Li2AgSbSe4 (space group I-4) by r²SCAN+rVV10 => electron DOS effective mass 0.52 m_e, effective conduction band density of states (300 K) 9.5e+18 cm⁻³, E_CB2 − E_CB1 1.37 eV, hole effective mass mh* 1.1 m_e, valence-band density-of-states effective mass 2.7 m_e, effective density of states in the valence band at 300 K 1.1e+20 cm⁻³